Computed values

Formula; Space group; Functional; Number of electrons in occupied 4s states per As atom; Barycentre of the filled part of the As 4s band referenced to the valence band edge Ev [eV]; Number of electrons in occupied 4p states per As atom; Barycentre of the filled part of the As 4p band referenced to the valence band edge Ev [eV]; Number of electrons in occupied 2p states per O atom; Barycentre of the filled part of the O 2p band referenced to the valence band edge Ev [eV]
Cs2Th(AsO4)2; I41/amd; r2SCAN meta-GGA; 0.5; -7.61; 1.2; -4.03; 4.9; -1.75